Calculated properties

We ran r2SCAN on CsAuTeO5 [Cmcm] and found that its density is 5.93 g/cm³, its energy above competing phases is -59 meV/atom and its cohesive energy is 3.61 eV/atom. We ran r2SCAN on tetragonal SrNiIrSb2 [#129] and found that its density is 8.92 g/cm³, its energy above competing phases is 22 meV/atom, its cohesive energy is 4.32 eV/atom and its states at Fermi level is 0.47 per eV per atom.